Simulation summary

crystal  symmetry  theory  calculated Eg^opt (G0W0+BSE) [eV]  lowest G₀W₀-BSE excitation energy at Q = 0 [eV]  calculated exciton binding energy included in the optical gap [eV]
Ba2TiSi2O8  P4bm  G0W0 with the Bethe-Salpeter equation (from r²SCAN)  4.92  4.99  2.14